Formula & Space group & System & Functional & Remark & Energy of formation [eV/atom] \\
\hline
Zn5MgSe4Te2 & P31m & - & PBEsol & - & -0.7 \\
Mo0.938Cr0.062Te2 & P63/mmc & random alloy & r2SCAN+rVV10 & - & -0.3 \\
ZrScS2 & P63/mmc & - & r2SCAN+rVV10 & - & -2.0 \\
Li7O2 & P21/m & - & r2SCAN & - & -1.2 \\
Ga2Sc4O & I4/mmm & - & SOGGA & doubtful: it includes the strain energy of another functional's geometry & -1.3 \\
ordered Hf0.4Zr0.6Ge & R-3m & - & r2SCAN & - & -0.8 \\
ReV2 & I4/mmm & - & r2SCAN & - & -0.4 \\
GaSi3C3N & C2221 & - & r2SCAN & - & -0.4 \\
MnLaSb2 & P4/nmm & - & AM05 & doubtful: it includes the strain energy of another functional's geometry & -0.6 \\
Zr4S6SeTe & P3m1 & - & r2SCAN+rVV10 & - & -1.7 \\
Mg6S5Se & C222 & - & LDA & doubtful: it includes the strain energy of another functional's geometry & -1.4 \\
RbFe2Te3 & Cmcm & - & r2SCAN & - & -0.5 \\
CrInMnSe3 & Cmcm & - & r2SCAN & - & -0.7 \\
In2LaNaCl6 & R3 & - & HSE06 & - & -1.8 \\
MnHg3Te4 & P-43m & - & r2SCAN+rVV10 & - & -0.2 \\
Y6C2O2N & P-3m1 & - & r2SCAN & - & -1.8 \\